First-principles data

an optimally tuned hybrid (PBE-based) run on wolframite-type MgWO4 in P2/c finished: tuned share of exact exchange at short range = 23.6 %, spread of the Wannier function that it's tuned on = 1.08 Å²